Calculated properties

## lithium zinc orthosilicate (Pmn2_1), at 300 K
r2SCAN results
median mean free path of heat-carrying phonons: 110 nm
median speed of heat-carrying phonons: 3.4 km s⁻¹
median relaxation time of heat-carrying phonons: 26 ps

## BiInTa2O8 (P-1), at 600 K
r2SCAN results
median mean free path of heat-carrying phonons: 2.6 nm
median speed of heat-carrying phonons: 2.2 km s⁻¹
median relaxation time of heat-carrying phonons: 1.7 ps

## calcium nitride bromide (R-3m), at 600 K
r2SCAN results
median mean free path of heat-carrying phonons: 5.7 nm
median speed of heat-carrying phonons: 2.9 km s⁻¹
median relaxation time of heat-carrying phonons: 2.5 ps

## BaW2TeO9 (P2_1), at 600 K
r2SCAN results
median mean free path of heat-carrying phonons: 3.7 nm
median speed of heat-carrying phonons: 1.8 km s⁻¹
median relaxation time of heat-carrying phonons: 2.3 ps